Computed values

| crystal | space group | method | magnetic moment per atom [Bohr magnetons per atom] |
|---|---|---|---|
| BiAgTeSe | R3m | HSE06 | 0.00 |